| Crystal | Symmetry | System | Method | Remark | Result | observed |
|---|---|---|---|---|---|---|
| Al0.8125Ga0.1875N/In0.25Al0.1875Ga0.5625N heterojunction (substrate: GaN(0001)) | - | - | HSE06 with spin–orbit coupling | this method failed a lab check: barrier for holes | valence band offset of the first layer with respect to the second layer -0.507 eV | - |
| Ba2Al | I4/mmm | - | r2SCAN+rVV10 | - | size of the Al NMR quadrupolar coupling CQ 2.16 MHz; max. NQR freq. (Al) 0.648 MHz | - |
| Al3O3N | R-3m | V_N center | r2SCAN with HSE06 band edges | further charges may be stable | emission linewidth at room temperature for electron capture by the +2 charge state 0.81 eV | - |
| Co3Be2Si | P-3m1 | - | r²SCAN | - | ρλ product along the least favorable axis 11.8 ×10⁻¹⁶ Ω m² | - |
| Au2MnIn | Fm-3m | - | r²SCAN | - | distance between the nearest gold and indium atoms 2.86 angstrom; distance between the nearest gold and manganese atoms 2.86 angstrom | - |
| Sr3Al2Si2 | Immm | - | r2SCAN with spin–orbit coupling | The undoped crystal's own electrons and holes change the coefficient by 10 μV/K or more up to 10²¹ per cm³ at 300 K, up to 10²¹ at 600 K and up to 10²¹ at 900 K, and the second set's often at heavier doping and lower temperature too. Those values, of which some even have their sign reversed, hang on the overlap, and on giving electrons and holes the same relaxation time. r2SCAN can close a real gap. HSE06 gives these bands no gap | Seebeck coefficient S of the undoped material at room temperature -2 uV/K; Seebeck coefficient S of the undoped material at 600 K -5 uV/K; Seebeck coefficient S of the undoped material at 900 K -9 uV/K | - |
| magnesium aluminium oxide spinel | - | - | r²SCAN | - | directionally averaged lattice thermal conductivity κL at room temperature 37.53 W/(m·K); mean κ_lat of the monoisotopic crystal at room temperature 38.03 W/(m·K) | thermal conductivity 0.15 W/(cm K) (spinel, single crystal, 298 K) |
| Ca3Zn2Sb4 | C2/m | - | r2SCAN+rVV10 | - | total DOS at the Fermi energy calculated with SOC 0.41 per eV per atom | - |
| V9Ir | C2/m | - | GGA-PBEsol | without LO-TO splitting | maximum zone-center phonon frequency (no LO-TO splitting) 308 cm⁻¹ | - |
| Y2Zr2O5Se2 | I4/mmm | - | r2SCAN shifted to the HSE06 gap | - | no(589 nm) 2.39; real part of the refractive index for E ∥ c at 589 nm 2.38 | - |
| ilmenite CdSnO3 | R-3 | electrons | HSE06 with spin–orbit coupling | - | max. power factor/τ (T = 300 K) 2.0 ×10¹⁰ W/(m K² s); max. power factor/τ (T = 600 K) 5.4 ×10¹⁰ W/(m K² s); max. power factor/τ (T = 900 K) 9.8 ×10¹⁰ W/(m K² s) | - |
| CoMnP2O7 | P1 | - | HSE | - | ε∞ 2.99; refractive index n 1.73; optical birefringence 0.022; sub-gap reflectivity R 0.071; electronic contribution to the polarizability 11.7 Å³ per formula unit | - |
| strontium orthogermanate | Fddd | As_Ge center | r2SCAN with HSE06 band edges | - | (+1/−1) CTL above the VBM 4.18 eV; (+1/−1) CTL below the CBM 1.06 eV | - |
| MgSc3N4 | Pm-3m | - | GGA-PBEsol | - | G-modulus 125 GPa; Young's modulus of elasticity 308 GPa | - |
| BaBiO2I | Cmcm | - | r²SCAN | - | single-axis rms displacement u_rms (Ba, 298 K) 0.104 angstrom; single-axis rms displacement u_rms (Bi, 298 K) 0.097 angstrom; single-axis rms displacement u_rms (O, 298 K) 0.110 angstrom; single-axis rms displacement u_rms (I, 298 K) 0.132 angstrom | - |
| CrTiSnO6 | P42nm | - | r2SCAN+U | - | distance between the nearest chromium and oxygen atoms 1.89 angstrom; distance between the nearest titanium and oxygen atoms 1.92 angstrom; distance between the nearest tin and oxygen atoms 2.03 angstrom | - |
| RbPt2S3 | R-3m | P_S center | HSE | - | (+1/0) CTL above the VBM 0.60 eV; (+1/0) CTL below the CBM 1.57 eV; (0/−1) CTL above the VBM 1.24 eV; (0/−1) CTL below the CBM 0.93 eV | - |
| Hg2SnGeAs4 | I-4 | - | r2SCAN+rVV10 | - | elastic stiffness constant C16 0.2 GPa | - |
| Mo2VSe2Te4 | P3m1 | - | LDA | - | magnetic moment 0.09 μ_B/atom | - |
| TaNb2Al | P4/mmm | (110) face, 7.2 Å thick film | r²SCAN | - | average nearest-neighbor distance ⟨dNN⟩ 2.782 angstrom; geometric slab thickness excluding atomic radii 5.230 angstrom; minimum interatomic distance 2.758 angstrom | - |
| film of TmIn3(110) on SiGe(110) | - | - | r2SCAN+rVV10 with HSE06 band edges | this method failed a lab check: a barrier's change between two metals on one substrate; 4f levels left out | n-type Schottky barrier height 0.81 eV; p-type Schottky barrier height 0.19 eV | - |
| Er2Co3Si5 | C2/c | - | r²SCAN | - | atomic volume 14.3 Å3/atom | - |
| Ag7Al3 | Pm | - | r²SCAN | - | Drude plasma energy ħΩ_p 6.78 eV; rms electron group velocity at EF 10.6 ×10⁵ m/s; ρλ 11.8 ×10⁻¹⁶ Ω m²; min. plasma freq. 5.93 eV; maximum Drude plasma frequency 7.33 eV; product of resistivity and electron mean free path along the most favourable axis 10.4 ×10⁻¹⁶ Ω m² | - |
| K8Ag8Bi7GaCl40 | P-1 | (10-1) face | r²SCAN | - | γ_surf 0.14 J m-2 | - |
| HgCdSe2 | P-4m2 | - | HSE | - | ε∞ 8.04; refractive index n 2.83; optical birefringence 0.034; sub-gap reflectivity R 0.229; electronic contribution to the polarizability 19.2 Å³ per formula unit | - |
| YAlN2 | P3m1 | - | PET-OMat-S (machine-learned potential) | - | lowest q = 0 optical phonon frequency ν_opt (minus sign if imaginary) 170.8 cm⁻¹; directionally averaged lattice thermal conductivity κL at room temperature 14.72 W/(m·K); lattice thermal conductivity perpendicular to the c axis at room temperature 15.67 W/(m·K); phonon thermal conductivity along the c-axis at room temperature 12.81 W/(m·K); mean κ_lat of the monoisotopic crystal at room temperature 14.72 W/(m·K) | - |
| a-Si20Sb6Se74 | - | - | r2SCAN with HSE06's shift | a learned potential made the glass; this method failed a lab check: Tauc gap, between like materials | calculated Tauc gap 1.779 eV | - |
| Y8Sn3AsTe4 | R-3m | - | r2SCAN+rVV10 | - | real part of the dielectric function at 633 nm 6.1; imaginary part of the dielectric constant at a wavelength of 633 nm 11 | - |
| MgZn2Te3 | Cc | (010) face, 19.8 Å thick film | PET-OMat-S (machine-learned potential) | - | γ_surf 0.27 J m-2 | - |
| Mn5Fe5Ga2 | C2/m | - | r²SCAN | - | elastic stiffness constant C44 105 GPa; elastic stiffness constant C55 100 GPa; elastic stiffness constant C66 80.6 GPa; elastic stiffness constant C15 -5.4 GPa; elastic stiffness constant C25 3.4 GPa; elastic stiffness constant C35 -6.5 GPa | - |
| La2PN | P2/c | - | r²SCAN | - | distance between the nearest lanthanum and nitrogen atoms 2.37 angstrom; distance between the nearest lanthanum and phosphorus atoms 2.99 angstrom | - |
| FeAsTe | P21/c | -2% [010] uniaxial strain | r²SCAN | - | lowest q = 0 optical phonon frequency ν_opt (minus sign if imaginary) 103.8 cm⁻¹ | - |